Compound  Space group  Theory  Remark  Result
Hg₉Cd₉Zn₂Te₄S₁₆  P2  r2SCAN+rVV10  -  volume of the unit cell 1050 Å³; number of atoms in the cell 40; volume per atom 26.24 Å³
rocksalt magnesium monoxide  -  DFT-LDA  -  volume of the unit cell 73.34 Å³; number of atoms in the cell 8
rock-salt BaTe  Fm-3m  DFT (PBEsol)  -  volume of the unit cell (Z = 4) 334.7 Å³
AgIn3As2S2  P-4m2  DFT-LDA  -  volume of the unit cell 203.6 Å³; number of formula units Z 1
HfTa₂NbC₄  P-1  r2SCAN meta-GGA  -  volume of the unit cell (Z = 1) 91.62 Å³
Ba3RhO6  C2/m  HSE06 hybrid DFT  not the ground state  volume of the unit cell 330.8 Å³; number of atoms in the cell 20
Hf₃OsCu₂  P-3m1  r2SCAN meta-GGA  -  volume of the unit cell (6 atoms) 101.3 Å³
FePt₅Zn₄  P4/mmm  r2SCAN meta-GGA  -  volume of the unit cell 141.1 Å³; number of atoms in the cell 10
α-bismuth sesquioxide  -  r2SCAN meta-GGA  -  volume of the unit cell 332.5 Å³; number of atoms in the cell 20; volume per atom 16.63 Å³
PbMgS₂  R3m  PET-MAD-S 1.6 (machine-learned potential)  -  volume of the unit cell (hexagonal axes) 672.8 Å³; number of formula units Z 6
GeS (germanium(II) sulfide)  R3m  RPBE  doubtful: it relaxed to a cell whose proportions differ from the given one's by over 8%  volume of the unit cell (hexagonal axes, 6 atoms) 136.1 Å³
In2AlGaS6  P-6m2  DFT (PBEsol)  -  volume of the unit cell 206.5 Å³; number of formula units Z 1
Mg₆RhIr₂  P-3m1  r2SCAN meta-GGA  -  volume of the unit cell 147.0 Å³; number of atoms in the cell 9
A15 Nb₃Au  -  DFT-LDA  -  volume of the unit cell 135.6 Å³; number of atoms in the cell 8
CoNiAl₂  Cmcm  MACE-MPA-0 (machine-learned potential)  -  volume of the unit cell (Z = 4) 189.1 Å³; volume per atom 11.82 Å³
NbAu  P4/nmm  DFT (PBEsol)  -  volume of the unit cell (4 atoms) 68.74 Å³
Ca₂ThSb₂I₂  R-3m  r2SCAN+rVV10  -  volume of the unit cell (hexagonal axes) 758.1 Å³; number of atoms in the cell 21; volume per atom 36.10 Å³
CoCu₃Ni  Cm  r2SCAN+rVV10  -  volume of the unit cell (Z = 2) 111.0 Å³
ScGa  P2₁/m  r2SCAN+D3(BJ)-ATM  -  volume of the unit cell (Z = 2) 78.64 Å³
TlGaPaCl₆  P-31c  r2SCAN+rVV10  -  volume of the unit cell 592.7 Å³; number of atoms in the cell 18
GeHfN2O  Cm  MACE-MPA-0+D3(BJ) (machine-learned potential)  -  volume of the unit cell (Z = 4) 308.2 Å³; volume per atom 15.41 Å³
Hf₃P₂  Pnma  r2SCAN meta-GGA  -  volume of the unit cell 358.0 Å³; number of atoms in the cell 20; volume per atom 17.90 Å³
γ-TiCu  -  r2SCAN+D3(BJ)-ATM  -  volume of the unit cell (Z = 2) 55.71 Å³; volume per atom 13.93 Å³
Mg₅Ir₆Al  Immm  HISS  -  volume of the unit cell 341.9 Å³; number of atoms in the cell 24